Computed values

When HfTa5C5 [C2/m] is calculated with r²SCAN, the small-sphere absorption in water over the 400–700 nm range is 14 μm²/μm³ and the small-sphere absorption in water over the 700–1350 nm range is 5.9 μm²/μm³.

When glassy Si51N18H31 (1.898 g/cc) is calculated with r2SCAN+rVV10 (remark: a learned potential made the glass), the E-modulus is 65.484 GPa, the average bond distance is 2.103 Å, the formation energy per atom is -0.200 eV atom⁻¹ and the scalar pressure is -1.390 GPa.

We ran OFR2 on monoclinic In2Al4N3P3 [Cm] (remark: doubtful: it includes the strain energy of another functional's geometry) and found that its E_f is -0.41 eV atom⁻¹.

We ran r²SCAN on LaMg9Rh2 [I41/amd] and found that its La 5d partial density of states at the Fermi level per eV per La atom is 1.49, its La 4f partial density of states at the Fermi level per eV per La atom is 0.10 and its Rh 4d partial density of states at the Fermi level per eV per Rh atom is 0.39.